DFT results

[DFT (r2SCAN)] Sc-Zr compound Sc₄Zr₅ (I4/mmm): E_hull = 67 meV per atom, E_coh per atom = 4.90 eV/atom, N(E_F) = 1.37 per eV per atom, Sommerfeld parameter γ from the bare DOS at E_F = 29.07 mJ/(mol K²), calculated density = 4.92 g/cm3
[DFT-PBEsol] Ag-Sn-Bi compound AgSnBi (F-43m): wavenumber of the lowest-lying optical phonon at the Brillouin zone centre (negative if imaginary) = 71.28 1/cm, orientation-averaged linear thermal expansion coefficient α_L(300 K) = 17.00 ppm/K, Grüneisen coefficient at a temperature of 300 K = 2.127, constant-pressure heat capacity (Cp) at 300 K = 77.01 J/(mol K), entropy S at T = 298.15 K = 152.43 J/(mol K)
[PBEsol+DMFT] Au-Ni compound AuNi (Pm-3m): coefficient of the T-linear term in the electronic heat capacity = 14.604 mJ/(mol K²)
[DFT (r2SCAN)] CInNSc₃ (P-3m1): E_hull = 83 meV per atom, E_coh per atom = 5.58 eV/atom, N(E_F) = 0.47 per eV per atom, Sommerfeld parameter γ from the bare DOS at E_F = 6.66 mJ/(mol K²), calculated density = 4.77 g/cm3
[DFT (r2SCAN)] Co-Ni-Pd compound CoNiPd₂ (P4/mmm): E_hull = 74 meV per atom, E_coh per atom = 4.35 eV/atom, N(E_F) = 1.20 per eV per atom, Sommerfeld parameter γ from the bare DOS at E_F = 11.28 mJ/(mol K²), calculated density = 10.57 g/cm3
[r2SCAN+U] RbCu₄F₈ (rubidium copper fluoride) (C2/m): E_hull = 94 meV per atom, N(E_F) = 0.82 per eV per atom, Sommerfeld parameter γ from the bare DOS at E_F = 25.1 mJ/(mol K²), calculated density = 3.58 g/cm3
[PBEsol+DMFT] MgLaNi₂P₂ (magnesium lanthanum nickel phosphide) (P-3m1): coefficient of the T-linear term in the electronic heat capacity = 8.322 mJ/(mol K²)
[DFT (r2SCAN)] ScPt₅B (scandium platinum boride) (P4/mmm): E_hull = 45 meV per atom, E_coh per atom = 6.25 eV/atom, N(E_F) = 0.47 per eV per atom, Sommerfeld parameter γ from the bare DOS at E_F = 7.70 mJ/(mol K²), calculated density = 16.83 g/cm3, formation energy per atom including spin-orbit coupling = -0.697 eV/atom
[DFT (r2SCAN)] Nb-Cr-Mn compound Nb₂Cr₃Mn (R-3m): E_hull = 133 meV per atom, E_coh per atom = 4.30 eV/atom, N(E_F) = 0.70 per eV per atom, Sommerfeld parameter γ from the bare DOS at E_F = 9.84 mJ/(mol K²), calculated density = 7.80 g/cm3
[PBEsol+DMFT] Ni-Al-Ag-Cu compound Ni₃Al₂AgCu₉ (Cm): coefficient of the T-linear term in the electronic heat capacity = 20.18 mJ/(mol K²)
[r2SCAN+rVV10] CoTaTe₂ (cobalt tantalum telluride) (P2₁/c): E_hull = 83 meV per atom, E_coh per atom = 4.89 eV/atom, N(E_F) = 0.21 per eV per atom, Sommerfeld parameter γ from the bare DOS at E_F = 1.96 mJ/(mol K²), calculated density = 9.00 g/cm3, formation energy per atom including spin-orbit coupling = -0.300 eV/atom
[PBEsol+DMFT] Ta2Co (I4/mcm): coefficient of the T-linear term in the electronic heat capacity = 5.871 mJ/(mol K²)
[DFT (r2SCAN)] Ca2BiHfO6 (R3): molar heat capacity at constant volume at 50 K = 33 J/(mol K), molar heat capacity at constant volume at 100 K = 93 J/(mol K), molar heat capacity at constant volume at 200 K = 173 J/(mol K), molar heat capacity at constant volume at 298 K = 208 J/(mol K), molar heat capacity at constant volume at 600 K = 237 J/(mol K), molar heat capacity at constant volume at 1000 K = 245 J/(mol K)
[PBEsol+DMFT] AsCu₂NiS₄ (100) (I-42m), 5.2 Å thick layer: coefficient of the T-linear term in the electronic heat capacity = 8.584 mJ/(mol K²)
[r2SCAN+rVV10] NiPtTe₃ (nickel platinum telluride) (R-3m): E_hull = 37 meV per atom, E_coh per atom = 4.01 eV/atom, N(E_F) = 0.37 per eV per atom, Sommerfeld parameter γ from the bare DOS at E_F = 4.35 mJ/(mol K²), calculated density = 9.22 g/cm3, formation energy per atom including spin-orbit coupling = -0.286 eV/atom
[PBEsol+DMFT] PtPdNi2Si2 (P4mm): coefficient of the T-linear term in the electronic heat capacity = 2.082 mJ/(mol K²)
[DFT (r2SCAN)] K-Na compound KNa₁₁ (P6/mmm): E_hull = 16 meV per atom, E_coh per atom = 1.04 eV/atom, N(E_F) = 0.46 per eV per atom, Sommerfeld parameter γ from the bare DOS at E_F = 13.0 mJ/(mol K²), calculated density = 1.00 g/cm3
[DFT (r2SCAN)] Ba-Au-In compound BaAu₄In₂ (I4/mmm): E_hull = 51 meV per atom, E_coh per atom = 3.42 eV/atom, N(E_F) = 0.31 per eV per atom, Sommerfeld parameter γ from the bare DOS at E_F = 5.18 mJ/(mol K²), calculated density = 12.18 g/cm3, formation energy per atom including spin-orbit coupling = -0.484 eV/atom
[DFT (r2SCAN)] Ca-Pt-Sn compound Ca₂Pt₂Sn (C2/c): E_hull = 0.0 meV per atom, E_coh per atom = 4.78 eV/atom, N(E_F) = 0.50 per eV per atom, Sommerfeld parameter γ from the bare DOS at E_F = 5.95 mJ/(mol K²), calculated density = 8.66 g/cm3, formation energy per atom including spin-orbit coupling = -0.997 eV/atom
[DFT (r2SCAN)] ZrFe4B4 (P42/nmc): E_hull = 210 meV per atom, E_coh per atom = 5.76 eV/atom, N(E_F) = 0.31 per eV per atom, Sommerfeld parameter γ from the bare DOS at E_F = 6.57 mJ/(mol K²), calculated density = 7.08 g/cm3
[DFT (r2SCAN)] double perovskite CuIrLa₂O₆ (P2₁/c): E_hull = 22 meV per atom, E_coh per atom = 5.89 eV/atom, N(E_F) = 0.19 per eV per atom, Sommerfeld parameter γ from the bare DOS at E_F = 4.5 mJ/(mol K²), calculated density = 8.32 g/cm3, formation energy per atom including spin-orbit coupling = -2.309 eV/atom
[DFT (r2SCAN)] Ba2AgZn4Si3 (P-4m2): E_hull = 61 meV per atom, E_coh per atom = 2.98 eV/atom, N(E_F) = 0.32 per eV per atom, Sommerfeld parameter γ from the bare DOS at E_F = 7.5 mJ/(mol K²), calculated density = 5.76 g/cm3
[DFT (r2SCAN)] Ti-V-Fe compound TiV₅Fe₆ (Cmmm): E_hull = 48 meV per atom, E_coh per atom = 4.75 eV/atom, N(E_F) = 0.69 per eV per atom, Sommerfeld parameter γ from the bare DOS at E_F = 19.6 mJ/(mol K²), calculated density = 6.88 g/cm3
[DFT (r2SCAN)] Nb4GaC3 (P63/mmc): phonon entropy S_ph(50 K) = 8.0 J/(mol K), phonon entropy S_ph(100 K) = 39.2 J/(mol K), phonon entropy S_ph(200 K) = 106.4 J/(mol K), phonon entropy S_ph(298 K) = 162.4 J/(mol K), phonon entropy S_ph(600 K) = 283.2 J/(mol K), phonon entropy S_ph(1000 K) = 380.0 J/(mol K)